Computed values

tetragonal Ta-Nb-Mo-Co compound TaNb$_{2}$MoCo$_{8}$ (P$\bar{4}$m2); rev-vdW-DF2 (remark: another spin order may be lower); net magnetic moment 1.93 μB/formula unit
Sc3CuGa2 (P-3m1); r²SCAN; net magnetic moment 0.00 μB/formula unit
β-CaB$_{4}$O$_{7}$; r²SCAN; net magnetic moment 0.00 μB/formula unit
permingeatite (Cu$_{3}$SbSe$_{4}$); HSE06; net magnetic moment 0.00 μB/formula unit
rhombohedral copper vanadium sulfide (CuVS$_{2}$) (R3m); r²SCAN; net magnetic moment 0.00 μB/formula unit
monoclinic Hf-Fe-In-Sn compound Hf$_{4}$Fe$_{2}$In$_{3}$Sn$_{2}$ (P2/m); r²SCAN; net magnetic moment 0.00 μB/formula unit
orthorhombic BeCN$_{2}$ (Cmc2$_{1}$); r²SCAN; net magnetic moment 0.00 μB/formula unit
monoclinic CaLaTiMoO$_{6}$ (P2$_{1}$); r²SCAN+U; net magnetic moment 0.00 μB/formula unit
tetragonal Ni-Zn compound Ni$_{3}$Zn (I4/mmm); r²SCAN; net magnetic moment 1.55 μB/formula unit
MgCdZn2O4 (Pm); r²SCAN; net magnetic moment 0.00 μB/formula unit
tetragonal plutonium carbide (PuC) (I4/mmm); r²SCAN; net magnetic moment 4.17 μB/formula unit
trigonal lithium silver gallium bromide (Li$_{4}$Ag$_{19}$GaBr$_{24}$) (P3m1); r²SCAN+D4; net magnetic moment 0.00 μB/formula unit
orthorhombic manganese iron cobalt phosphide (Mn$_{2}$FeCo$_{3}$P$_{3}$) (Amm2); PBE (remark: another spin order may be lower); net magnetic moment 8.00 μB/formula unit
triclinic Zn$_{4}$Ti$_{3}$Ge$_{3}$O$_{16}$ (P$\bar{1}$); r²SCAN; net magnetic moment 0.00 μB/formula unit
double perovskite Bi$_{2}$FeCrO$_{6}$; r²SCAN+U; net magnetic moment 2.0 μB/formula unit
tetragonal Na-Mg-Hg-Sn compound Na$_{2}$MgHgSn$_{2}$ (P4/mmm); r²SCAN+rVV10; net magnetic moment 0.00 μB/formula unit
rhombohedral hafnium niobium gallium carbide (HfNb$_{3}$GaC$_{3}$) (R3m); r²SCAN; net magnetic moment 0.00 μB/formula unit
rhombohedral calcium niobium oxide (Ca$_{3}$Nb$_{2}$O$_{8}$) (R$\bar{3}$m); r²SCANh; net magnetic moment 0.00 μB/formula unit
cubic V-Co-Zn compound VCo$_{2}$Zn (Fm$\bar{3}$m); r²SCAN; net magnetic moment 0.00 μB/formula unit
hexagonal Cr-Ir compound CrIr$_{3}$ (P6$_{3}$/mmc); MVS; net magnetic moment 1.12 μB/formula unit
CoAlSi (Aea2); r²SCAN; net magnetic moment 0.00 μB/formula unit
Ba4SrO5 (I4/m); HSE06; net magnetic moment 0.00 μB/formula unit
tetragonal copper nickel oxide (CuNiO$_{2}$) (I4$_{1}$/amd); r²SCAN; net magnetic moment 0.00 μB/formula unit
rhombohedral thallium silver lutetium selenide (TlAgLu$_{2}$Se$_{4}$) (R$\bar{3}$m); r²SCAN+rVV10; net magnetic moment 0.00 μB/formula unit